Simulation summary

the Bethe-Salpeter equation (on r2SCAN's bands) predicts that monoclinic Be2Cs2O3 in P2_1/c, #14 (gap: G0W0) has a Bethe-Salpeter binding energy Eb of the first singlet exciton of 0.888 eV, a first bright exciton energy above S1 of 76 meV, an energy of the first non-dark singlet exciton relative to the lowest singlet of 17 meV, a total oscillator strength of the first bright excitonic transition of 0.48 per nm³, an oscillator strength f of the lowest-energy bright exciton, maximized over light polarization of 1.5 per nm³ and an exciton singlet–triplet splitting of 121.2 meV.